1. intermetallic Nd2Zn2Ga3 in No. 63: r2SCAN with the coupling to phonons linear specific heat coefficient at the r2SCAN level 7.47 mJ/(mol K²)